DFT results

Calculations on CaMoO4 (I41/amd) with PET-OMAD-S (machine-learned potential) yield a conventional cell volume of 353.9 Å³, a number of atoms in the cell of 24 and a volume per atom of 14.75 Å³.
Calculations on CsUOsO6 (Imma) with r2SCAN meta-GGA yield a conventional cell volume (Z = 4) of 607.0 Å³.
With r2SCAN meta-GGA, we obtain for Li2I3BrF2 (I4mm, tetragonal) a conventional cell volume (16 atoms) of 451.8 Å³.
Calculations on SmYbSe3 (Cmcm) with r2SCAN+rVV10 yield a conventional cell volume of 513.4 Å³ and a number of formula units Z of 4.
With rev-vdW-DF2, we obtain for α-AgF2 (Pbca) a conventional cell volume of 169.2 Å³ and a number of atoms in the cell of 12.
Calculations on SrCaHf2O6 (Imm2) with SevenNet-l3i5 (machine-learned potential) yield a conventional cell volume of 270.1 Å³ and a number of formula units Z of 2.
Calculations on Ta3PtB4 (Pmmm) with r2SCAN+SOC yield a conventional cell volume of 87.74 Å³ and a number of atoms in the cell of 8.
Calculations on LiRuN (P6_3mc, hexagonal) with DFT (PBE) yield a conventional cell volume (6 atoms) of 76.50 Å³ and a volume per atom of 12.75 Å³.
Calculations on ZrTiPt2Si2 (P-4m2) with r2SCAN meta-GGA yield a conventional cell volume of 107.5 Å³ and a number of atoms in the cell of 6.
With r2SCAN-L, we obtain for B2 YAl a conventional cell volume of 45.95 Å³ and a number of formula units Z of 1.
Calculations on Ta2Ti4C3N3 (P3m1, trigonal) with HSE06 hybrid DFT yield a conventional cell volume of 120.8 Å³, a number of formula units Z of 1 and a volume per atom of 10.06 Å³.
With DFT (PBE), we obtain for AuGaO3 (C2/c, monoclinic) a conventional cell volume of 256.6 Å³, a number of formula units Z of 4 and a volume per atom of 12.83 Å³.
With DFT (PBEsol), we obtain for LaAu4Sn3 (P4/mmm, tetragonal) a conventional cell volume of 185.4 Å³ and a number of formula units Z of 1.
Calculations on 27R-SiC with GFN1-xTB (tight binding) yield a conventional cell volume (hexagonal axes) of 609.8 Å³ and a number of formula units Z of 27.
With DFT (PBEsol), we obtain for Sc2AsSe (R-3m, rhombohedral) a conventional cell volume (hexagonal axes) of 237.4 Å³, a number of formula units Z of 3 and a volume per atom of 19.78 Å³.
With r2SCAN meta-GGA, we obtain for CrCoRu2 (P4/mmm) a conventional cell volume of 51.16 Å³ and a number of atoms in the cell of 4.
With HSE06 hybrid DFT, we obtain for LiZrIrPb (F-43m, cubic) a conventional cell volume (16 atoms) of 276.5 Å³.
With SevenNet-l3i5 (machine-learned potential), we obtain for PtNiS2 (Pmmm, orthorhombic) a conventional cell volume of 69.86 Å³, a number of formula units Z of 1 and a volume per atom of 17.46 Å³.
Calculations on PdTiO2 (I-4) with r2SCAN+U yield a conventional cell volume of 362.2 Å³ and a number of atoms in the cell of 32.
Calculations on MgCuO2 (R-3m) with DFT (PBE) yield a conventional cell volume (hexagonal axes, Z = 3) of 118.7 Å³.
Calculations on BaSr2In (P4mm, tetragonal) with r2SCAN meta-GGA yield a conventional cell volume (Z = 1) of 189.8 Å³.
With DFT (PBEsol), we obtain for SnSiC4As8 (P-43m, cubic) a conventional cell volume of 1072 Å³ and a number of atoms in the cell of 14.
With HSE06 hybrid DFT, we obtain for Si2O(BO3)2 (Cm) a conventional cell volume (22 atoms) of 373.8 Å³ and a volume per atom of 16.99 Å³.
With r2SCAN meta-GGA, we obtain for rock-salt VN (Fm-3m) a conventional cell volume of 69.64 Å³ and a number of atoms in the cell of 8.
With DFT (PBE), we obtain for SmMn5Ga7 (Imm2, orthorhombic) a conventional cell volume of 395.2 Å³ and a number of formula units Z of 2.
Calculations on t-HfO2 with PBE+U yield a conventional cell volume (6 atoms) of 68.39 Å³.
Calculations on Pt3Sn (P63/mmc) with r2SCAN+D3(BJ)+SOC yield a conventional cell volume (Z = 2) of 128.8 Å³.
With DFT (PBE), we obtain for TiZr2Se6 (Immm, orthorhombic) a conventional cell volume of 412.3 Å³ and a number of formula units Z of 2.
Calculations on AgOF (C2/m, monoclinic) with r2SCAN meta-GGA yield a conventional cell volume (12 atoms) of 172.1 Å³.
With r2SCAN meta-GGA, we obtain for Sc4SiN2S (P-6m2, hexagonal) a conventional cell volume of 117.9 Å³, a number of formula units Z of 1 and a volume per atom of 14.74 Å³.
Calculations on PbThI6 (Amm2, orthorhombic) with r2SCAN+rVV10 yield a conventional cell volume (16 atoms) of 614.2 Å³.
Calculations on Pd4Cu5Al (P4/mmm, tetragonal) with r2SCAN meta-GGA yield a conventional cell volume of 130.1 Å³ and a number of atoms in the cell of 10.